Calculated properties

| crystal | symmetry | functional | result |
|---|---|---|---|
| Hg2CdTe3 | Cc | r2SCANh | unit cell volume (Z = 4) 842.4 Å³; volume per atom 35.10 Å³ |
| trigonal CdO6TeTi | P312 | r2SCAN+rVV10 | unit cell volume (Z = 1) 109.4 Å³ |
| orthorhombic NaRuO3 (sodium ruthenium oxide) | Cmcm | r2SCAN | unit cell volume 220.2 Å³; number of atoms in the cell 20 |
| rhombohedral SnCdZn4O6 (tin cadmium zinc oxide) | R3 | CHGNet 0.3.0 (machine-learned potential) | unit cell volume (hexagonal axes) 501.8 Å³; number of atoms in the cell 36 |
| ilmenite LiNbO3 | - | PBE | unit cell volume (hexagonal axes, 30 atoms) 348.2 Å³ |
| YZrIr2Al | I-4m2 | vdW-DF-cx | unit cell volume (Z = 2) 196.0 Å³ |
| rhombohedral CdS (cadmium sulfide) | R3m | PBEsol | unit cell volume (hexagonal axes) 592.8 Å³; number of formula units Z 12 |
| Ba2Ga3GeH3 | P3m1 | r2SCAN | unit cell volume (Z = 1) 174.0 Å³; volume per atom 19.33 Å³ |
| stannite CdCu2GeTe4 | - | r2SCAN | unit cell volume (Z = 2) 458.5 Å³; volume per atom 28.66 Å³ |
| PtPd4Cu3 | Pmmm | PBEsol | unit cell volume 108.1 Å³; number of atoms in the cell 8 |
| orthorhombic Co3Ir3Al5Ge (cobalt iridium aluminum germanide) | Cmm2 | MACE-MPA-0 (machine-learned potential) | unit cell volume 305.9 Å³; number of atoms in the cell 24; volume per atom 12.75 Å³ |
| rhombohedral SSb2SeTe | R3m | LDA | unit cell volume (hexagonal axes) 397.3 Å³; number of atoms in the cell 15 |
| monoclinic K2CdHfTe4 (potassium cadmium hafnium telluride) | P2/m | r2SCAN+rVV10 | unit cell volume (Z = 1) 261.7 Å³; volume per atom 32.71 Å³ |
| orthorhombic Zr2O (zirconium oxide) | Pnnm | PBEsol | unit cell volume (Z = 2) 92.60 Å³ |
| cubic KBaRe2O6 (potassium barium rhenium oxide) | Fm-3m | r2SCAN | unit cell volume (40 atoms) 500.0 Å³ |
| Heusler Ni2VSn | Fm-3m | vdW-DF-cx | unit cell volume (16 atoms) 213.9 Å³; volume per atom 13.37 Å³ |
| trigonal LiSrCeCl6 (lithium strontium cerium chloride) | P-31c | r2SCAN+U | unit cell volume (18 atoms) 513.9 Å³ |
| monoclinic HfSSe5Sn2 | Cm | PBE+D3(BJ) | unit cell volume 450.5 Å³; number of formula units Z 2 |
| triclinic InPSSe3 | P1 | PET-OMAD-S+D3(BJ) (machine-learned potential) | unit cell volume 145.8 Å³; number of atoms in the cell 6 |
| hexagonal CsLiS (cesium lithium sulfide) | P-6m2 | r2SCAN | unit cell volume (Z = 1) 82.93 Å³ |
| rhombohedral AgI6MnSnTl | R3 | PET-OMat-S (machine-learned potential) | unit cell volume (hexagonal axes) 1165 Å³; number of formula units Z 3 |
| MoTa2Nb4 | C2/m | r2SCAN | unit cell volume (14 atoms) 247.0 Å³ |
| GaNbO3 | R-3 | r2SCAN+rVV10 | unit cell volume (hexagonal axes) 471.0 Å³; number of formula units Z 6 |
| rhombohedral Hf5Al2C3 (hafnium aluminum carbide) | R-3m | PBE | unit cell volume (hexagonal axes, Z = 3) 475.9 Å³ |
| rhombohedral intermetallic IrAuCu2 | R3m | HISS | unit cell volume (hexagonal axes) 167.3 Å³; number of formula units Z 3 |
| trigonal Al3BGa5N12Sc3 | P31m | LDA | unit cell volume 264.9 Å³; number of atoms in the cell 24; volume per atom 11.04 Å³ |
| Ba6ZrSe5S3 | Fmm2 | PBEsol | unit cell volume (60 atoms) 2050 Å³; volume per atom 34.16 Å³ |
| hexagonal CHfTeZr | P6_3mc | r2SCAN | unit cell volume (Z = 2) 143.2 Å³ |
| orthorhombic C10H8N2O5 | Ima2 | r2SCAN+rVV10 | unit cell volume 946.0 Å³; number of formula units Z 4 |
| famatinite-type AsCu3Se4 | - | HSE03 | unit cell volume (Z = 2) 347.3 Å³; volume per atom 21.71 Å³ |
| La3Co2Zn2 | C2/m | PET-OMat-S (machine-learned potential) | unit cell volume (14 atoms) 327.7 Å³ |
| trigonal C2SiZr | P3m1 | PBE | unit cell volume 161.3 Å³; number of atoms in the cell 12 |